DFT results

We ran r2SCAN meta-GGA on MnSeO4 in Cmcm, No. 63 ((001)-plane biaxial strain: -0.75%) and found that its longest distance from O to its first shell of neighbours is 1.678 Å and its strain normal to the (001) plane is 0.865 %.
When Ca2MnO3 in Immm, No. 71 (under uniaxial strain of +1.2% in the [010] direction) is calculated with r2SCAN meta-GGA, the longest distance from O to its first shell of neighbours is 2.403 Å and the mean transverse strain is -0.266 %.
When BiNbO4 in Cmc21, No. 36 is calculated with HSE06 hybrid DFT, the longest distance from O to its first shell of neighbours is 2.316 Å.
When C6H4F8N2O6 in P-1 (+1.6% biaxial strain in the (100) plane) is calculated with HSE06+D3, the longest distance from O to its first shell of neighbours is 1.424 Å and the strain normal to the (100) plane is -0.514 %.